First-principles data

Crystal	Space group	Functional	Longitudinal speed of sound in a polycrystal [km/s]	Transverse speed of sound in a polycrystal [km/s]	Elastic Debye temperature [K]
Sr$_{3}$HfTi$_{2}$Pt$_{6}$	Cmmm	DFT-PBEsol	3.626	1.784	220.4